Simulation summary

Task: estimate the DFT (LDA) result for Sr2Ni3 (110) (Cmce, orthorhombic) (6.7 Å film).
Answer: surface formation energy 1.5 J/m^2